Calculated properties

CdGaAlTe4 [I-4] by HSE06+D3 → magnetic moment 0.00 μB per formula unit
VReSe2Te2 [P-6m2] by DFT (LDA) (remark: another spin order may be lower) → magnetic moment 0.55 μB per formula unit
Nb6Cr5Mn [Immm] by DFT-r2SCAN → magnetic moment 3.66 μB per formula unit
C16H12BrMnN2O3S [P-1] by r2SCAN+rVV10 → magnetic moment 0.00 μB per formula unit
Ni2Ga3Ge [Pnma] by DFT-r2SCAN → magnetic moment 0.00 μB per formula unit
Ca3SbVO7 [I4mm] by DFT (LDA) (remark: another spin order may be lower) → magnetic moment 1.58 μB per formula unit
vanadous chloride [Pbcm] by r2SCAN+U+rVV10 → magnetic moment 0.00 μB per formula unit
CsBiMoSe5 [P4/nmm] by DFT-r2SCAN → magnetic moment 0.00 μB per formula unit
Y4BrCl3 [P3m1] by r2SCAN+rVV10 (remark: the magnetic order is undecided) → magnetic moment 0.00 μB per formula unit
Fe2Co3Pt3Ni4 [P-1] by DFT-r2SCAN (remark: another spin order may be lower) → magnetic moment 15.85 μB per formula unit
Rh4AgZn5 [P4/m] by DFT-r2SCAN → magnetic moment 0.00 μB per formula unit
Ba2Ni2CuN2 [Cmce] by DFT-r2SCAN → magnetic moment 0.00 μB per formula unit
manganese(III) oxide hydroxide [Pnma] by r2SCAN+U+rVV10 → magnetic moment 0.00 μB per formula unit
Pd2Te [Pnma] by DFT-r2SCAN → magnetic moment 0.00 μB per formula unit
EuPtAl2 [Cmcm] by DFT-PBEsol (remark: other calculations of this phase find no net moment) → magnetic moment 7.02 μB per formula unit
BaCu2Ge [R-3m] by DFT-r2SCAN → magnetic moment 0.00 μB per formula unit